MgCa₄Sr in P4/mmm was studied in r²SCAN, where its elastic tensor component C11 equals 30.1 GPa, its elastic tensor component C12 equals 10.9 GPa, its elastic tensor component C13 equals 15.7 GPa, its elastic tensor component C33 equals 22.0 GPa, its elastic tensor component C44 equals 16.6 GPa and its elastic tensor component C66 equals 13.1 GPa.
Al₂Ga₂Bi₂O₉ in Pbam was studied in r²SCAN, where its elastic tensor component C11 equals 173 GPa, its elastic tensor component C12 equals 91.5 GPa, its elastic tensor component C13 equals 60.8 GPa, its elastic tensor component C22 equals 191 GPa, its elastic tensor component C23 equals 71.8 GPa and its elastic tensor component C33 equals 242 GPa.
Within r²SCAN, double perovskite SnMgLa₂O₆ is found to have an elastic tensor component C44 of 95.9 GPa, an elastic tensor component C55 of 83.8 GPa, an elastic tensor component C66 of 71.9 GPa, an elastic tensor component C15 of 2.3 GPa, an elastic tensor component C25 of 0.8 GPa and an elastic tensor component C35 of -1.7 GPa.
ordered CdTe₀.₂₅Se₀.₇₅ in R3m was studied in r²SCAN+rVV10, where its elastic tensor component C11 equals 74.3 GPa, its elastic tensor component C12 equals 40.6 GPa, its elastic tensor component C13 equals 36.5 GPa, its elastic tensor component C33 equals 78.5 GPa, its elastic tensor component C44 equals 12.1 GPa and its elastic tensor component C14 equals 6.1 GPa.
Within r²SCAN+rVV10, C₂₀H₂₆N₄ in P1̄ is found to have an elastic tensor component C11 of 22.2 GPa, an elastic tensor component C12 of 9.9 GPa, an elastic tensor component C13 of 11.1 GPa, an elastic tensor component C22 of 17.7 GPa, an elastic tensor component C23 of 6.9 GPa and an elastic tensor component C33 of 22.5 GPa.
Pt₅Ni₆ in P1 was studied in r²SCAN, where its elastic tensor component C11 equals 347 GPa, its elastic tensor component C12 equals 157 GPa, its elastic tensor component C13 equals 153 GPa, its elastic tensor component C22 equals 326 GPa, its elastic tensor component C23 equals 159 GPa and its elastic tensor component C33 equals 330 GPa.
Within r²SCAN, Cu₆Ca₂Sr in P6/mmm is found to have an elastic tensor component C11 of 104 GPa, an elastic tensor component C12 of 51.7 GPa, an elastic tensor component C13 of 40.2 GPa, an elastic tensor component C33 of 59.2 GPa and an elastic tensor component C44 of 28.0 GPa.
Within r²SCAN+rVV10 and r²SCAN, Ba2TeSe5 in Cm is found to have an elastic tensor component C44 of 26.1 GPa, an elastic tensor component C55 of 25.5 GPa, an elastic tensor component C66 of 22.9 GPa, an elastic tensor component C15 of -1.6 GPa, an elastic tensor component C25 of -10.5 GPa and an elastic tensor component C35 of -3.0 GPa.
Within r²SCAN, Fe₂Sc₃Si₄ in C2/m is found to have an elastic tensor component C46 of -2.5 GPa.
YAg2Si2 in I4/mmm was studied in r²SCAN, where its elastic tensor component C11 equals 171 GPa, its elastic tensor component C12 equals 67.2 GPa, its elastic tensor component C13 equals 74.3 GPa, its elastic tensor component C33 equals 181 GPa, its elastic tensor component C44 equals 70.1 GPa and its elastic tensor component C66 equals 53.5 GPa.
Zr₂HfScP₄ in P2/m was studied in r²SCAN, where its elastic tensor component C44 equals 111 GPa, its elastic tensor component C55 equals 112 GPa, its elastic tensor component C66 equals 83.3 GPa, its elastic tensor component C15 equals -40.2 GPa, its elastic tensor component C25 equals 40.1 GPa and its elastic tensor component C35 equals -0.4 GPa.
CuRuHf₄ in P4/mmm was studied in r²SCAN, where its elastic tensor component C11 equals 263 GPa, its elastic tensor component C12 equals 79.3 GPa, its elastic tensor component C13 equals 96.6 GPa, its elastic tensor component C33 equals 201 GPa, its elastic tensor component C44 equals 66.4 GPa and its elastic tensor component C66 equals 59.1 GPa.
Within r²SCAN, Ga₃PtBa₂ in Pmm2 is found to have an elastic tensor component C44 of 17.4 GPa, an elastic tensor component C55 of 18.3 GPa and an elastic tensor component C66 of 21.6 GPa.
C10H12O4 in P-1 was studied in r²SCAN+rVV10, where its elastic tensor component C11 equals 30.4 GPa, its elastic tensor component C12 equals 6.1 GPa, its elastic tensor component C13 equals 22.0 GPa, its elastic tensor component C22 equals 18.0 GPa, its elastic tensor component C23 equals 5.1 GPa and its elastic tensor component C33 equals 30.7 GPa.
Within r²SCAN+U and HSE06, MgCrTiP₃O₁₂ in R3c is found to have an elastic tensor component C11 of 258 GPa, an elastic tensor component C12 of 115 GPa, an elastic tensor component C13 of 85.4 GPa, an elastic tensor component C33 of 206 GPa, an elastic tensor component C44 of 68.2 GPa and an elastic tensor component C14 of -2.2 GPa.
Within r²SCAN, TaGaSrO₅ in C2/c is found to have an elastic tensor component C11 of 167 GPa, an elastic tensor component C12 of 74.6 GPa, an elastic tensor component C13 of 73.5 GPa, an elastic tensor component C22 of 259 GPa, an elastic tensor component C23 of 89.9 GPa and an elastic tensor component C33 of 243 GPa.
Al₂Au₆Cu in Fmmm was studied in r²SCAN, where its elastic tensor component C11 equals 187 GPa, its elastic tensor component C12 equals 141 GPa, its elastic tensor component C13 equals 112 GPa, its elastic tensor component C22 equals 149 GPa, its elastic tensor component C23 equals 139 GPa and its elastic tensor component C33 equals 183 GPa.
BiTi₃ in P2₁/m was studied in r²SCAN, where its elastic tensor component C11 equals 155 GPa, its elastic tensor component C12 equals 84.1 GPa, its elastic tensor component C13 equals 45.7 GPa, its elastic tensor component C22 equals 177 GPa, its elastic tensor component C23 equals 59.2 GPa and its elastic tensor component C33 equals 203 GPa.
BaMo3(BO3)4 in C2 was studied in r²SCAN+U, where its elastic tensor component C11 equals 192 GPa, its elastic tensor component C12 equals 169 GPa, its elastic tensor component C13 equals 113 GPa, its elastic tensor component C22 equals 318 GPa, its elastic tensor component C23 equals 95.5 GPa and its elastic tensor component C33 equals 254 GPa.
Within r²SCAN, Zn₂Au₂Mg₂Ca in R3̄m is found to have an elastic tensor component C11 of 129 GPa, an elastic tensor component C12 of 68.6 GPa, an elastic tensor component C13 of 35.1 GPa, an elastic tensor component C33 of 65.5 GPa, an elastic tensor component C44 of 21.7 GPa and an elastic tensor component C14 of -0.7 GPa.
Within r²SCAN+U, FeCaP₂O₇ in P1̄ is found to have an elastic tensor component C44 of 33.4 GPa, an elastic tensor component C55 of 32.2 GPa, an elastic tensor component C66 of 38.4 GPa, an elastic tensor component C14 of 6.1 GPa, an elastic tensor component C15 of -12.6 GPa and an elastic tensor component C16 of 0.9 GPa.
Within r²SCAN, In₃Rh₂La₃ in C2/m is found to have an elastic tensor component C46 of -1.3 GPa.
Within r²SCAN, GaNb₄SiC₂ in P6̄m2 is found to have an elastic tensor component C11 of 300 GPa, an elastic tensor component C12 of 114 GPa, an elastic tensor component C13 of 172 GPa, an elastic tensor component C33 of 291 GPa and an elastic tensor component C44 of 165 GPa.
Within r²SCAN, HoKRb₂F₆ in P2₁/c is found to have an elastic tensor component C44 of 13.4 GPa, an elastic tensor component C55 of 11.2 GPa, an elastic tensor component C66 of 17.1 GPa, an elastic tensor component C15 of 0.6 GPa, an elastic tensor component C25 of -2.3 GPa and an elastic tensor component C35 of 3.5 GPa.
Within r²SCAN, PtRh₂Ti in P4/mmm is found to have an elastic tensor component C11 of 408 GPa, an elastic tensor component C12 of 178 GPa, an elastic tensor component C13 of 189 GPa, an elastic tensor component C33 of 403 GPa, an elastic tensor component C44 of 189 GPa and an elastic tensor component C66 of 181 GPa.
double perovskite MnNiTb₂O₆ was studied in r²SCAN+U, where its elastic tensor component C44 equals 117 GPa, its elastic tensor component C55 equals 89.3 GPa, its elastic tensor component C66 equals 99.4 GPa, its elastic tensor component C15 equals -0.1 GPa, its elastic tensor component C25 equals -7.5 GPa and its elastic tensor component C35 equals 12.1 GPa.
Rh₄NiCa₂B₄ in Fmmm was studied in r²SCAN, where its elastic tensor component C44 equals 89.5 GPa, its elastic tensor component C55 equals 92.3 GPa and its elastic tensor component C66 equals 77.5 GPa.
Within r²SCAN, Rh₃Mg₇ in C2/m is found to have an elastic tensor component C46 of -6.1 GPa.
Within r²SCAN+U, VCr₂ZnO₆ in P1 is found to have an elastic tensor component C24 of 9.8 GPa, an elastic tensor component C25 of -13.9 GPa, an elastic tensor component C26 of -3.4 GPa, an elastic tensor component C34 of 3.0 GPa, an elastic tensor component C35 of -11.2 GPa and an elastic tensor component C36 of 0.1 GPa.
CoGeF₆ in R3̄ was studied in r²SCAN+U, where its elastic tensor component C15 equals -11.0 GPa.
Within r²SCAN+U and HSE06, MnSrTeO₆ in P312 is found to have an elastic tensor component C11 of 242 GPa, an elastic tensor component C12 of 104 GPa, an elastic tensor component C13 of 58.6 GPa, an elastic tensor component C33 of 126 GPa, an elastic tensor component C44 of 44.7 GPa and an elastic tensor component C15 of -18.2 GPa.
SrPt3In3 in Pmmn was studied in r²SCAN, where its elastic tensor component C11 equals 143 GPa, its elastic tensor component C12 equals 97.3 GPa, its elastic tensor component C13 equals 89.8 GPa, its elastic tensor component C22 equals 120 GPa, its elastic tensor component C23 equals 79.3 GPa and its elastic tensor component C33 equals 140 GPa.